Simulation summary

Formula  Space group  Case  Theory  Remark  Maximum zone-center phonon frequency (no LO-TO splitting) [cm-1]
AlTa4Ge  I422  -  DFT-HSE06  without LO-TO splitting  429
CrMnSb2O8  Cmmm  -  r²SCAN+U  without LO-TO splitting  761
Sc2Sn2Te5  P-3m1  -  rVV10  without LO-TO splitting  215
AlSc6N7  Immm  -  MACE-MPA-0 (machine-learned potential)  without LO-TO splitting  658
Pb4RuP4  P1  -  DFT-PBEsol  without LO-TO splitting  353
ordered CdS0.2Te0.8  I-4  +3.38% shear strain between [001] and [110]  DFT-r2SCAN  without LO-TO splitting  252
BaSF  C2/m  -  DFT-r2SCAN  without LO-TO splitting  496
Au3MgB  Amm2  -  MACE-MPA-0 (machine-learned potential)  without LO-TO splitting  462